First-principles data

With r²SCAN, we obtain for Fe4Co8Ga3Ge (R-3m) an energy above hull of 0.0 meV/atom, a cohesive energy of 4.55 eV/atom, a states at Fermi level of 0.26 per eV per atom, an unenhanced Sommerfeld coefficient of 9.6 mJ/(mol K²) and a density of 8.87 g/cm³.
With PET-OMAD-S (machine-learned potential), we obtain for ZrSi2O6 (P-31m) a lowest optical phonon at the zone centre (negative if imaginary) of 196.8 cm⁻¹, a mean linear thermal expansion coefficient at 300 K of 4.189 10⁻⁶/K, a thermal expansion coefficient across the c axis at 300 K of 4.321 10⁻⁶/K, a thermal expansion coefficient along the c axis at 300 K of 3.926 10⁻⁶/K, a mean Grüneisen parameter at 300 K of 1.086 and a heat capacity at constant pressure at 300 K of 146.07 J/(mol K).
Calculations on Al6PdSr (P4/mmm) with r2SCAN, harmonic, at constant volume yield a harmonic heat capacity at 298 K by r2SCAN of 180.8 J/(mol K).
With r²SCAN, we obtain for Ta3NbV8 (P3m1) an energy above hull of 0.0 meV/atom, a cohesive energy of 5.76 eV/atom, a states at Fermi level of 0.80 per eV per atom, an unenhanced Sommerfeld coefficient of 22.6 mJ/(mol K²), a density of 9.66 g/cm³ and a formation energy with spin-orbit coupling of -0.120 eV/atom.
Calculations on LaNiAl6 (P4/mmm) with r²SCAN yield an energy above hull of 0.0 meV/atom, a cohesive energy of 4.23 eV/atom, a states at Fermi level of 0.22 per eV per atom, an unenhanced Sommerfeld coefficient of 4.16 mJ/(mol K²) and a density of 4.02 g/cm³.
Calculations on V5KSe8 (Cm) with r²SCAN yield a vibrational entropy (50 K) of 49 J/(mol K), a vibrational entropy (100 K) of 162 J/(mol K), a vibrational entropy (200 K) of 351 J/(mol K), a vibrational entropy (298 K) of 479 J/(mol K), a vibrational entropy (600 K) of 715 J/(mol K) and a vibrational entropy (1000 K) of 892 J/(mol K).
With r²SCAN, we obtain for AlZn (P4/nmm) an energy above hull of 22 meV/atom, a cohesive energy of 2.51 eV/atom, a states at Fermi level of 0.27 per eV per atom, an unenhanced Sommerfeld coefficient of 1.30 mJ/(mol K²) and a density of 5.06 g/cm³.
Calculations on Ca4SiTe2 (I-42d) with r2SCAN, harmonic yield a ratio of the lowest phonon gap's upper edge to its lower (1 if there is no gap) by r2SCAN of 1.09, a zero-point energy by r2SCAN of 26.6 meV per atom and a vibrational entropy at 298 K by r2SCAN of 261.8 J/(mol K).
With r2SCAN, quasi-harmonic to first order, at constant pressure, with the electrons' part, if any, we obtain for LuTiTaO6 (Pna21) a heat capacity at constant pressure at 300 K by r2SCAN of 171.9 J/(mol K).
Calculations on Ta4PdCo2S12 (C2/m) with r2SCAN+rVV10 yield an energy above hull of 0.0 meV/atom, a cohesive energy of 5.44 eV/atom, a states at Fermi level of 0.03 per eV per atom, an unenhanced Sommerfeld coefficient of 1.3 mJ/(mol K²), a density of 6.16 g/cm³ and a formation energy with spin-orbit coupling of -0.983 eV/atom.
Calculations on CrV2ZrC4 (R3m) with PBEsol+DMFT yield an electronic heat capacity coefficient γ of 15.344 mJ/(mol K²).
With PBEsol+DMFT, we obtain for Nb2ZrSi6 (C222) an electronic heat capacity coefficient γ of 4.950 mJ/(mol K²).
With PBEsol+DMFT, we obtain for VTaS2Se2 (R3m) an electronic heat capacity coefficient γ of 21.972 mJ/(mol K²).
With r²SCAN, we obtain for TcAg6F12 (R-3) an energy above hull of 0.0 meV/atom, a cohesive energy of 3.37 eV/atom, a states at Fermi level of 0.40 per eV per atom, an unenhanced Sommerfeld coefficient of 17.7 mJ/(mol K²) and a density of 5.66 g/cm³.
Calculations on V3O5 (P-1) with r2SCAN+U yield an isochoric heat capacity (50 K) of 8.8 J/(mol K), an isochoric heat capacity (100 K) of 43.2 J/(mol K), an isochoric heat capacity (200 K) of 111.2 J/(mol K), an isochoric heat capacity (298 K) of 148.0 J/(mol K), an isochoric heat capacity (600 K) of 184.0 J/(mol K) and an isochoric heat capacity (1000 K) of 193.6 J/(mol K).
Calculations on Mn5C2 (C2/c) with PBEsol+DMFT yield an electronic heat capacity coefficient γ of 28.427 mJ/(mol K²).